First-principles data

compound & symmetry & case & theory & lattice strain perpendicular to the (110) planes [%] \\
\hline
Li2CaZrAs4 & P4mm & +0.75% biaxial strain in the (110) plane & r²SCAN & -0.466 \\